## a-(Al2O3)0.276(SiO2)0.507(La2O3)0.216
r2SCAN+rVV10 results
remark: a learned potential made the glass
average Z*(Al): 2.76 e
average Z*(La): 3.97 e
average Z*(O): -1.95 e
average Z*(Si): 3.19 e

## amorphous Zn54Sn46 oxide
r2SCAN+rVV10 results
remark: a learned potential made the glass
average Z*(O): -2.07 e
average Z*(Sn): 4.01 e
average Z*(Zn): 2.20 e